First-principles data

r2SCAN+rVV10 gives C16H14Cu2I2S2 (P-1) a convex hull distance ΔE_hull of 194 meV atom⁻¹, an energy of cohesion of 4.78 eV per atom, a crystal density of 2.40 g cm⁻³ and a spin-orbit-corrected formation energy per atom of 0.038 eV per atom.
r²SCAN predicts that La2AlCrS6 (P21/c) has a modulus of rigidity (G) of 38.7 GPa, an E of 101 GPa, a Poisson coefficient of 0.30, a crystal density of 4.42 g cm⁻³, a bulk modulus of 85.5 GPa and an A^U of 0.47.
r2SCAN+rVV10 with HSE06 band edges gives Sn vacancy in 2H-SnS2 (P-3m1) (in the growth that favours it most) a defect formation energy of the +3 charge state for EF at the valence band edge of 0.87 eV, a defect formation energy of the +2 charge state for EF at the valence band edge of 0.17 eV, a defect formation energy of the +1 charge state for EF at the valence band edge of 1.59 eV, a defect formation energy of the 0 charge state for EF at the valence band edge of 2.39 eV and a defect formation energy of the -2 charge state for EF at the valence band edge of 6.61 eV.
r²SCAN gives the (100) facet of CsVN2 (Immm) a surface energy γ of 0.3 J/m².
r²SCAN gives Ba7Ge6 (Pnma) a C11 of 38.5 GPa, a C12 of 14.0 GPa, a C13 of 20.8 GPa, a C22 of 49.8 GPa, a C23 of 21.5 GPa and a C33 of 52.6 GPa.
Boltzmann equation in r2SCAN+U gives Cu2Ta3NbO11 (P21) a coherence fraction κC/κL at room temperature (r2SCAN+U, BTE) of 34.57 %, a r2SCAN+U Boltzmann-transport phonon thermal conductivity anisotropy factor (highest/lowest direction) at room temperature of 1.35, a r2SCAN+U BTE phonon thermal conductivity κph in the direction of poorest heat conduction at room temperature of 1.62 W m⁻¹ K⁻¹, a mean relative phonon linewidth at room temperature (r2SCAN+U) of 3.2 % and a mean phonon thermal conductivity κph at room temperature calculated using r2SCAN with a Hubbard U correction of 1.86 W m⁻¹ K⁻¹.
r2SCAN with HSE06 band edges gives oxygen on the sulfur site in KPt2S3 (R-3m) a (0/−1) acceptor level above the valence band of 2.08 eV and a (0/−1) acceptor level below the conduction band of 0.04 eV.
r2SCAN+SOC predicts that Ta4W (R-3m) has an atomic volume of 18 Å³/atom.
r²SCAN predicts that Cs2MnH6 (P63mc) has a convex hull distance ΔE_hull of 12 meV atom⁻¹, an energy of cohesion of 2.28 eV per atom and a crystal density of 3.20 g cm⁻³.
r²SCAN gives NiGaSn (F-43m) a C11 of 169 GPa, a C12 of 79.2 GPa and a C44 of 47.4 GPa.
HSE06 predicts that tungsten on the boron site in hexagonal boron nitride has a zero-phonon line energy E_ZPL for capture of a hole by the defect with charge 0 of 3.02 eV, a Franck–Condon relaxation energy on hole trapping by the 0 charge state of 0.78 eV, a mean phonon energy ħω for hole capture at q = 0 of 97 meV, a lower-bound Huang-Rhys factor for capture of a hole by the defect with charge 0 of 8.0, a classical nonradiative hole-trapping barrier (defect charge 0 before capture) of 1.62 eV and a free-to-bound emission peak (radiative hole capture, initial q = 0) of 2.25 eV.
r2SCAN+rVV10 gives Tl2Au2UTe4 (C2/m) a ⟨V_Bader⟩(Tl) of 30.8 Å³, a ⟨V_Bader⟩(Au) of 23.8 Å³, a ⟨V_Bader⟩(U) of 22.1 Å³ and a ⟨V_Bader⟩(Te) of 35.2 Å³.